r2SCAN+rVV10 gives a film of ScPd3 (110) [Pm-3m] on MgGeN2 (010) [Pna21] a shortest interatomic distance across the interface of 2.04 Å and an interface dipole potential of -0.27 eV. r2SCAN meta-GGA predicts that GaInAsP (01-18) (space group #160) has a surface formation energy of 0.71 J m-2.